Calculated properties

According to r2SCAN, SrSc4Ni5 in P4/mmm has a shear modulus of 39.6 GPa, a Young's modulus of 104 GPa, a Poisson ratio of 0.31, a density of 5.52 g/cm³, a hydrostatic bulk modulus of 92.0 GPa and a universal anisotropy index of 0.17.